OsO₂Cl₂ in I4/mmm, #139, 2D sheet, number of layers: 1; DFT-LDA (remark: doubtful); net magnetic moment μ 0.00 μB per atom
HfN(100)/SrO(100) stack; r²SCAN+rVV10; shortest film–substrate distance 2.19 Å; interface dipole 2.29 eV
GaMg₂CuS₄ in I-42m, #121, (001) surface, terminated by a half-occupied layer of CuGa over 2 S, from the bulk band edges; r²SCAN; surface ionisation energy 5.63 eV
V₂Al₂O₇ in C2/c, #15; r²SCAN+U; calculated minimum direct energy gap 1.02 eV
P-3m1 Ho2O2Se(01-11) on Pnma GdGaO3(001); r²SCAN+rVV10; work of separation (WoS) 1.24 J/m^2; shortest film–substrate distance 2.21 Å; interface dipole 0.165 eV
Al2Se3 in Imm2, (110) surface, 7.3 Å film; TASK; conduction band minimum below the vacuum level 2.93 eV
InTi in P4/mmm, #123; EV93; density of states N(E) averaged over approximately EF ± 0.2 eV 1.275 states/eV per atom; mean Fermi speed 2.654 10⁵ m/s
Li₆Zn₃B₄O₁₂ in P-1, #2; r²SCAN; Eg (r2SCAN, no SOC) 4.30 eV
Pt₉Ho₂Ge₃ in C2/c, #15; r²SCAN; Ho 5d PDOS at EF (states/eV/Ho atom) 0.24; Pt 5d PDOS at EF (states/eV/Pt atom) 0.27; Ge 4s PDOS at EF (states/eV/Ge atom) 0.059; Ge 4p PDOS at EF (states/eV/Ge atom) 0.26
jimboite (Mn₃B₂O₆), (001) surface, terminated by Mn over 2 O, from the bulk band edges; r²SCAN+U; conduction band minimum below the vacuum level 1.56 eV
SnPtIrSc in F-43m, #216; r²SCAN; perceptual lightness L* 69; a* (CIELAB colour) 1; CIE b* 3; CIELAB chroma C* 3
SnSc₂N₃ in P-3m1, #164; v2-sregTM; density of states N(E) averaged over approximately EF ± 0.2 eV 0.226 states/eV per atom
Rh₄Ge₃P in Pm, #6; r²SCAN; B0 180 GPa
Cu2CdSiS4 in I-42m, (100) surface, 13.5 Å film; HSE; calculated electronic band gap 1.85 eV; vs observed: bulk Cu2CdSiS4 (orthorhombic, Pmn21): band gap 2.45 eV
D019 SnMg₃; r²SCAN; frequency of the highest phonon mode 260 1/cm; arithmetic mean of the phonon frequencies 156 1/cm; Debye temperature θD from the average phonon frequency 298 K; largest phonon band gap 0 1/cm; ZPE 28.9 meV atom⁻¹; isochoric specific heat capacity (298 K) 0.494 J/(g K)
Zn2MnTe3 in Cc, (010) surface, ending in ZnMnTe2 over ZnMnTe2, from the bulk band edges; HSE; conduction band minimum below the vacuum level 3.17 eV
Cmcm HfSi2(010) on Pna21 CdP2(100); r²SCAN+rVV10 with HSE06 band edges (remark: this method failed a lab check: a barrier's change between two metals on one substrate); n-type SBH 1.03 eV; p-type SBH 1.09 eV
CuS₂O₇ in P-1, #2, at T = 300 K; r²SCAN; isochoric heat capacity Cv 1.94 MJ/(m³ K)
Ti₂Ca₃O₇ in Cmc2₁, #36; r²SCAN; energy above the convex hull 11 meV atom⁻¹; cohesive energy per atom 6.36 eV per atom; crystallographic density Dx 3.81 g cm⁻³; vs observed: density 3.75 g/cm³ (annealed at 1200 C)
ordered Hf₀.₅Zr₀.₅Si in P4/mmm, #123, uniaxial strain ∥ [100]: +3%; WC; density of states N(E) averaged over approximately EF ± 0.2 eV 0.245 states/eV per atom; mean Fermi speed 3.887 10⁵ m/s
lisiguangite (PtCuBiS₃), (010) surface, terminated by PtCuBiS3 over PtCuBiS3, from the bulk band edges; HSE; surface ionisation energy 5.68 eV
I4/mcm Zr2Si(211) on P63/mmc WS2(0001); r²SCAN+rVV10 (remark: this method failed a lab check: work of separation); work of separation (WoS) 1.05 J/m^2
BeZn₃Se₄ in P-43m, #215; r²SCAN+rVV10; crystallographic density Dx 5.15 g cm⁻³; decomposition energy (negative if stable) 16 meV atom⁻¹; cohesive energy per atom 3.31 eV per atom
C6H4ClCu2N5 in Cc; r²SCAN+rVV10; elastic constant C11 222 GPa; elastic constant C12 22.4 GPa; elastic constant C13 27.4 GPa; elastic constant C22 30.0 GPa; elastic constant C23 12.2 GPa; elastic constant C33 93.6 GPa
PdGdP in P6₃/mmc, #194; r²SCAN; one-dimensional rms displacement of Gd atoms at 298 K 0.083 Å; one-dimensional rms displacement of Pd atoms at 298 K 0.086 Å; one-dimensional rms displacement of P atoms at 298 K 0.091 Å
PdCoO₂(0001)/CaCd₂P₂(0001) stack; r²SCAN+rVV10 (remark: this method failed a lab check: work of separation); work of separation (WoS) 2.58 J/m^2
MoTe2 on BiTeI; r²SCAN+rVV10 (remark: unreliable, as it has next to no gap); interlayer binding energy 13.47 meV Å⁻²; van der Waals gap 3.764 Å
Bi₅Ba₈Te in I-4, #82, Te_{Bi}× center (site 2 of 2), simulation box of 28 atoms; HSE (remark: doubtful: the average over energy may be far from the value at the Fermi level itself, and can even change the other way); density of states N(E) averaged over approximately EF ± 0.4 eV 0.488 states/eV per atom
Au₂BaGeS₄ in C222₁, #20, (011) surface, terminated by AuS over 3 S; r²SCAN; specific surface energy 0.25 J/m^2
Sn₃Cs₂I₈ in C2/m, #12; the study of doping limits (r²SCAN, against HSE06's band edges); p-type Fermi-level pinning energy above the valence-band maximum 0.77 eV; n-type doping limit below the conduction band minimum 1.56 eV
MgAg₂GeTe₄ in I-42m, #121; r²SCAN; Eg (r2SCAN, no SOC) 0.37 eV
NiMnTiHf in P4mm, #99; r²SCAN+rVV10; V/N 14.3 Å3/atom